| crystal | space group | system | theory | remark | result |
|---|---|---|---|---|---|
| In7As3Sb4 | R3 | - | DFT (r2SCAN) | - | volumetric mass density 5.582 g/cc; mean nearest-neighbour distance 2.714 Å; cell parameter a 11.90 Å; cell parameter along the c axis 11.03 Å; average nearest-neighbor distance at the 4-coordinate In site 2.758 Å |
| TaV$_{3}$Mn$_{4}$ | Pmmm, no. 47 | - | DFT (r2SCAN) | - | volumetric mass density 8.45 g/cc |
| 1T-Sc$_{2}$CCl$_{2}$ | - | - | PBEsol+U+SOC | - | conduction-band effective mass 0.52 m_e |
| SnP$_{3}$ (tin triphosphide) | R-3m, no. 166 | - | r²SCAN with spin–orbit coupling | The undoped crystal's own electrons and holes change the coefficient by 10 μV/K or more up to 10²¹ per cm³ at 300 K, up to 10²¹ at 600 K and up to 10²¹ at 900 K, and the second set's often at heavier doping and lower temperature too. Those values hang on the overlap, and on giving electrons and holes the same relaxation time. r2SCAN can close a real gap. HSE06 gives these bands no gap | σ$_{aa}$/τ at zero doping and T = 300 K 210 ×10¹⁸ per Ω m s; σ$_{aa}$/τ at zero doping and T = 600 K 210 ×10¹⁸ per Ω m s; σ$_{aa}$/τ at zero doping and T = 900 K 210 ×10¹⁸ per Ω m s; undoped conductivity σ along lattice vector c divided by scattering time τ at 300 K 410 ×10¹⁸ per Ω m s; undoped conductivity σ along lattice vector c divided by scattering time τ at 600 K 410 ×10¹⁸ per Ω m s; undoped conductivity σ along lattice vector c divided by scattering time τ at 900 K 410 ×10¹⁸ per Ω m s |
| Sc$_{6}$NbO$_{12}$ | R-3, no. 148 | - | DFT (r2SCAN) | - | electric field gradient V$_{zz}$ at Sc -4.02 ×10²¹ V/m²; scandium electric field gradient (EFG) asymmetry parameter 0.84; abs(C$_{Q}$) for Sc 21.4 MHz; highest Sc NQR frequency 4.23 MHz; electric field gradient V$_{zz}$ at Nb 7.90 ×10²¹ V/m²; niobium electric field gradient (EFG) asymmetry parameter 0.00 |
| F-43m InAs(110) on P-4m2 InGaSb2(100) [zincblende (110)], fit 3 | - | - | r²SCAN+rVV10 | this method missed its lab check | VBO (InAs relative to InGaSb$_{2}$) -0.66 eV; CBO (InAs relative to InGaSb$_{2}$) -0.49 eV |
| Rb$_{2}$AgCl$_{7}$ | I4/mmm, no. 139 | - | PET-MAD-S 1.6+D3(BJ) (machine-learned potential) | - | ΔE$_{f}$ -1.17 eV atom⁻¹ |
| Y$_{2}$Pt$_{5}$Zn$_{5}$ | Pmmm, no. 47 | - | DFT (r2SCAN) | - | R(450 nm) 43 %; R(550 nm) 58 %; R(633 nm) 63 %; R(650 nm) 65 % |
| orthorhombic palladium diselenide | - | - | r²SCAN+rVV10 | - | magnetic moment 0.00 μB/atom |
| wolframite-type InVO4 | P2/c | Co on In's site | r²SCAN with HSE06 band edges | further charges may be stable | 300 K emission peak width (FWHM) for capture of a VBM hole by the -1 charge state 0.48 eV |
| MnRuIr$_{6}$ | P-6m2, no. 187 | - | DFT (r2SCAN) | - | compression modulus 327 GPa |
| Ti$_{2}$TaPt | P4$_{2}$/mmc, no. 131 | - | DFT (r2SCAN) | - | volume 16.3 Å³/atom |